[r2SCAN meta-GGA] tetragonal Ni5SnZn2 in I4/mmm: intraband plasma frequency = 4.91 eV, root-mean-square Fermi velocity = 4.93 ×10⁵ m/s, figure of merit ρ0λ = 10.4 ×10⁻¹⁶ Ω m², smallest principal plasma frequency = 4.40 eV, maximum Drude plasma frequency = 5.79 eV, best-axis ρλ = 7.60 ×10⁻¹⁶ Ω m²
[r2SCAN meta-GGA] tetragonal AgGa14Mg in P4/mmm: R(450 nm) = 91 %, R(550 nm) = 91 %, R(633 nm) = 91 %, R(650 nm) = 91 %
[r2SCAN+rVV10 with HSE06 band edges] MgZnSe2 in Pmn21, N on Se's site, site 2a at 0 0.87 0.24 (remark: further charges may be stable): full width at half maximum of the emission band at room temperature for electron capture at charge 0 = 0.45 eV
[r2SCAN+rVV10] orthorhombic Ni2SeTaTe in Pnma: Ni 3d projected DOS at the Fermi level (states/eV per Ni atom) = 0.63, Ta 5d projected DOS at the Fermi level (states/eV per Ta atom) = 0.59, Te 5s projected DOS at the Fermi level (states/eV per Te atom) = 0.009, Te 5p projected DOS at the Fermi level (states/eV per Te atom) = 0.35, Se 4p projected DOS at the Fermi level (states/eV per Se atom) = 0.24
[r2SCAN+U] Na3NiGa2O6 in C2/m: oxygen 2p occupation number per atom = 5.1, occupied O 2p band center relative to the valence band maximum = -2.68 eV
[PET-OMat-S (machine-learned potential)] orthorhombic P2Ru2Y in Fmmm: highest zone-center phonon frequency of the computed cell = 407.9 cm-1
[GW (G0W0 from r2SCAN)] AlSi3C3N in R3m: theoretical energy gap = 2.65 eV
[HSE06 + SOC] cubic silver tetrathiophosphate in P-43n, positive charge carriers (holes): Seebeck coefficient at 900 K and a carrier concentration of 1e+18 cm⁻³ = 753 μV/K, Seebeck coefficient at 900 K and a carrier concentration of 1e+19 cm⁻³ = 554 μV/K, Seebeck coefficient at 900 K and a carrier concentration of 1e+20 cm⁻³ = 357 μV/K, Seebeck coefficient at 900 K and a carrier concentration of 1e+21 cm⁻³ = 165 μV/K